ordered Hg$_{0.75}$Zn$_{0.25}$Se in R3m, No. 160, (11$\bar{2}$0) plane strained biaxially by -1% by DFT (r2SCAN) → lowest zone-center optical phonon frequency (negative if imaginary) 15.77 1/cm
Pb$_{3}$S$_{2}$Br$_{2}$ in C2/m, No. 12 by hybrid DFT (HSE06) → shortest interatomic distance 2.737 Å
LuCoBN in P4/nmm, No. 129 by hybrid DFT (HSE06) → lowest zone-center optical phonon frequency (negative if imaginary) 111.9 1/cm
Sc$_{3}$AsO$_{7}$ in C222$_{1}$, No. 20 by DFT (r2SCAN) → maximum Pockels coefficient r$_{max}$ 1.47 pm/V, largest product of the cubed refractive index and the Pockels coefficient 13.9 pm/V, max. EO figure of merit n³r/ε$_{r}$ (ε$_{r}$ parallel to the field) 0.61 pm/V
EuAgTeF in P4/nmm, -3% uniaxial strain along [110] by DFT-PBEsol → magnetic moment 1.75 Bohr magnetons per atom
amorphous In68Ge19Zn13 oxide by r2SCAN+rVV10 (remark: a learned potential made the glass) → mass density ρ$_{m}$ 6.336 g/cm³, modulus of elasticity in tension 100.287 GPa, average coordination number of the cations 5.263, mean bond length ⟨d⟩ 2.081 Å, ΔE$_{f}$ -1.760 eV atom⁻¹
RuCu$_{2}$Al in F$\bar{4}$3m, No. 216 by PET-OMat-S (machine-learned potential) → ΔH$_{f}$ -0.15 eV atom⁻¹
Tl$_{6}$AlGaPtO$_{8}$ in F$\bar{4}$3m, No. 216 by DFT (r2SCAN) → CBM effective mass 0.15 m0
GaAsO3 in R3m by DFT (r2SCAN) → lowest zone-center optical phonon frequency (negative if imaginary) 216.5 1/cm, ε$_{∞}$ (isotropic average) 3.830, long-wavelength refractive index n$_{∞}$ averaged over polarisation directions 1.957, linear birefringence (e-ray index minus o-ray index) -0.057
L12 TiPd$_{3}$ in Pm$\bar{3}$m, No. 221, (001) plane strained biaxially by -2% by WC (remark: without LO-TO splitting) → top zone-centre optical mode 244 1/cm
Cs$_{3}$Sb$_{2}$Br$_{3}$Cl$_{6}$ in P$\bar{3}$m1, No. 164 by r2SCAN+rVV10 shifted to the HSE06 gap → n$_{o}$(589 nm) 2.21, index of refraction for c-polarized light (589 nm) 2.22
Nb3W in P4/mmm, (106) surface by DFT (r2SCAN) → electron work function 4.63 eV
Cs$_{2}$Ag$_{4}$CdFe$_{6}$F$_{26}$ in Cm, No. 8 by hybrid DFT (HSE06) → theoretical band gap E$_{g}$ 2.19 eV
Mg$_{3}$CdZn$_{4}$S$_{8}$ in P3m1, No. 156 by DFT-PBEsol → CBM effective mass 0.19 m0
AuCl in I4$_{1}$/amd, No. 141, (001) plane strained biaxially by -1.5% by DFT (r2SCAN) (remark: doubtful) → average nearest-neighbor distance ⟨d$_{NN}$⟩ 2.308 Å, minimum first-shell distance around Au 2.308 Å, longest Au–X distance (X = first-shell neighbor) 2.308 Å
Co2Al2Ge in P-3m1 by DFT (r2SCAN) → (ρλ)_max (worst transport axis) 16.8 ×10⁻¹⁶ Ω m²